| Formula | Symmetry | Method | Birefringence magnitude | Index of refraction (n) |
|---|---|---|---|---|
| InSbS3 | R3m, rhombohedral | r²SCAN, of the electrons alone, at long wavelengths | 0.777 | 3.267 |